Calculated properties

TaNb3C4 [P-6m2]
functional: DFT (PBE)
volume of the conventional unit cell: 105.3 Å³
number of atoms in the cell: 8

trigonal Ag-Cu compound AgCu2 [P-3m1]
functional: DFT (PBEsol)
volume of the unit cell: 39.95 Å³
number of atoms in the cell: 3

thortveitite-type indium germanate [C2/m]
functional: TM
conventional cell volume: 288.0 Å³
number of atoms in the cell: 22

tetragonal YB2C2 [I4/mcm]
functional: DFT (r2SCAN)
cell volume (Z = 4): 204.6 Å³

Cr3FeAs4 [P2/m]
functional: DFT (r2SCAN)
unit cell volume: 133.1 Å³
number of atoms in the cell: 8

orthorhombic Al4GeSnO10 [Amm2]
functional: DFT (r2SCAN)
volume of the conventional unit cell: 332.6 Å³
number of formula units Z: 2
volume per atom: 10.39 Å³

tetragonal Pd-Zn compound Pd2Zn [I4/mmm]
functional: DFT (PBEsol)
cell volume: 83.76 Å³
number of atoms in the cell: 6

tetragonal BaSrCu3AmO6 [P4mm]
functional: DFT (r2SCAN)
unit-cell volume: 174.0 Å³
number of formula units Z: 1

monoclinic InGaPAs [Pm]
functional: PET-MAD-S 1.6 (machine-learned potential)
cell volume V: 290.2 Å³
number of formula units Z: 3

NiAs-type PtSn
functional: DFT (r2SCAN)
volume of the unit cell (Z = 2): 81.28 Å³
volume per atom: 20.32 Å³

rhombohedral CsTi28B32O8N8 [R-3m]
functional: r²SCAN+rVV10
conventional cell volume (hexagonal axes, Z = 3): 2335 Å³
volume per atom: 10.11 Å³

triclinic NaYbP2S6 [P-1]
functional: DFT (PBEsol)
volume of the unit cell: 434.2 Å³
number of formula units Z: 2

tetragonal W-Pd compound W3Pd2 [I4/mmm]
functional: rMS-RPBEl
cell volume: 152.1 Å³
number of atoms in the cell: 10

cubic rubidium rhenium chloride Rb2ReCl6 [Fm-3m]
functional: MACE-MPA-0+D3(BJ) (machine-learned potential)
remark: not the ground state
conventional cell volume (36 atoms): 1003 Å³

monoclinic cesium rubidium palladium selenide CsRb3Pd2Se4 [Cm]
functional: hybrid DFT (HSE06)
cell volume V: 613.0 Å³
number of formula units Z: 2

NaPd2Te3 [P-3m1]
functional: DFT (r2SCAN)
unit cell volume (Z = 2): 324.8 Å³

tetragonal Hf4Pt4AlInSb2 [I-4]
functional: hybrid DFT (HSE06)
unit-cell volume: 495.6 Å³
number of formula units Z: 2
volume per atom: 20.65 Å³

monoclinic lanthanum yttrium aluminum oxide LaYAl2O6 [Pm]
functional: DFT (PBE)
cell volume V (10 atoms): 126.5 Å³

rhombohedral Zr-V-Cu compound Zr2VCu3 [R-3m]
functional: AM05
unit-cell volume (hexagonal axes): 268.9 Å³
number of formula units Z: 3

cubic Be-Ni compound BeNi [Pm-3m]
functional: DFT (PBEsol)
volume of the conventional unit cell (2 atoms): 17.25 Å³

BaLuCuS2Te [Cmcm]
functional: PET-OMAD-S (machine-learned potential)
volume of the conventional unit cell (Z = 4): 614.8 Å³
volume per atom: 25.62 Å³

BC2As [Pmm2]
functional: DFT (PBEsol)
conventional cell volume: 36.73 Å³
number of atoms in the cell: 4

cubic Sc-Cu-Cd compound ScCu4Cd [F-43m]
functional: DFT-LDA
unit cell volume (Z = 4): 325.2 Å³

rhombohedral Al3O3N [R-3m]
functional: r²SCAN+rVV10
unit cell volume (hexagonal axes): 379.7 Å³
number of atoms in the cell: 42